## Fe7Pt3PdNi3 [#99]
PET-OMat-S (machine-learned potential) results
shear modulus (Hill average): 98.65 GPa
Young's modulus (Hill average): 249.7 GPa
elastic constant C11: 351.8 GPa
elastic constant C12: 46.84 GPa
elastic constant C13: 133.5 GPa
elastic constant C33: 264.9 GPa

## Si14CP12H4 [Cm]
r2SCAN, of the electrons alone, at long wavelengths results
birefringence: 0.365
refractive index: 2.626

## YGaSe2 [R-3m]
r2SCAN+rVV10 results
energy above hull: 130 meV/atom
cohesive energy: 4.60 eV/atom
density: 5.05 g/cm³

## NbPd2Au2 [#12]
DFT-r2SCAN results
unscreened plasma energy of free electrons: 3.43 eV
least unscreened plasma energy over polarisations: 3.05 eV
lowest plasmon: 21.68 eV
sunlight absorbed by an opaque piece: 42 %
daylight through a 10 nm film: 17 %
width of hyperbolic range: 0.00 eV

## K2NpI4Cl2 [#12]
DFT-HSE06 results
computed least direct gap: 2.35 eV

## VMoP2 [#156]
DFT-HSE06 results
remark: doubtful: it includes the strain energy of another functional's geometry
energy relative to the P63/mmc order: 49.74 meV/atom

## Sc3GeS2 [#164]
DFT-r2SCAN results
lattice constant a: 3.759 Å
lattice constant c: 9.270 Å

## Ca2Ir2B [#71]
DFT-r2SCAN results
mean interband ε2 from 800 to 2500 nm: 17

## SrRu2GeAs [Fmm2], I4mm order
DFT (LDA) results
computed band gap: 0.00 eV

## Mg2ZnO3 [#139], +1.6% uniaxial strain along [001], other dimensions held
DFT-HSE06 results
computed band gap: 4.11 eV

## CaTi2O4 [#63]
DFT-r2SCAN results
least plasma energy over polarisations: 0.99 eV
ratio of the second-greatest to the greatest of the three principal plasma energies: 0.71
share of sunlight that a flat surface absorbs: 62 %
transmittance of daylight through a film 10 nm thick: 55 %
plasmonic quality −ε1/ε2 at 633 nm: 0.00
reflectance at 633 nm: 38 %

## AgCuCdSiSe4 [#82]
r2SCAN+SOC results
remark: The undoped crystal's own electrons and holes change the coefficient by 10 μV/K or more up to 10¹⁸ per cm³ at 600 K and up to 10¹⁹ at 900 K, and the second set's often at heavier doping and lower temperature too. Those values, of which some even have their sign reversed, hang on the gap, and on giving electrons and holes the same relaxation time. r2SCAN usually makes a gap too narrow. HSE06 gives these bands a gap of 1.32 eV
undoped carriers of each sign (600 K): 4.7e+16 per cm³
undoped carriers of each sign (900 K): 8.6e+17 per cm³